DFT results

compound, space group, method, remark, result
barium zinc tungstate, Fm-3m, PBEsol, -, unit cell volume 529.3 Å³; number of atoms in the cell 40
Al5Co2MnPtCu, Pm, PBEsol, -, volume of the unit cell 123.6 Å³; number of formula units Z 1
TaNbP4, P1, SevenNet-0 (machine-learned potential), -, unit cell volume 97.20 Å³; number of atoms in the cell 6; volume per atom 16.20 Å³
CoPd, P-6m2, PBEsol, -, volume of the unit cell 25.51 Å³; number of atoms in the cell 2
PbCl2, P21/m, LAK, -, unit-cell volume 184.3 Å³; number of atoms in the cell 6
In5AsSb4, R3m, PET-OMat-S (machine-learned potential), -, unit cell volume (hexagonal axes) 1054 Å³; number of formula units Z 3
CsCo2RhCl8, R-3, r²SCAN+U+rVV10, -, "unit cell volume (hexagonal axes, Z = 3) 884.5 Å³; volume per atom 24.57 Å³"
TaTeS, P-3m1, optB86b-vdW, -, unit cell volume 139.7 Å³; number of formula units Z 2
Hf3TiIn, Cmcm, MACE-MPA-0 (machine-learned potential), -, unit cell volume (20 atoms) 423.3 Å³
NaLaFe2O6, R32, r2SCAN, -, volume of the conventional unit cell (hexagonal axes) 324.6 Å³; number of formula units Z 3
hafnium trialuminide, Fmmm, PBEsol, doubtful: it relaxed to a cell whose proportions differ from the given one's by over 8%, volume of the unit cell (Z = 8) 539.1 Å³
Ge2V2Te5, P-3m1, PET-OMat-S (machine-learned potential), -, cell volume (9 atoms) 240.8 Å³